Computed values

When an a-SiO₂/mostly crystalline HfO₂ interface with a 75/25 Nb/Ac mixed-oxide layer is calculated with r2SCAN (remark: a learned potential made the glass), the threshold-voltage change (ΔVTH) is -0.181 V, the extra thickness is 3.356 Å and the energy per cation relative to the crystalline oxide is -0.333 eV.

When amorphous SiO₂/largely crystalline HfO₂ with a layer of Nb-Zr oxide containing 50% Nb and 50% Zr at a coverage of 10.9×10¹⁴ cations/cm² is calculated with r2SCAN (remark: a learned potential made the glass; this method failed its lab check), the threshold-voltage change (ΔVTH) is -0.252 V, the extra thickness is 4.464 Å and the energy per cation relative to the crystalline oxide is 0.224 eV.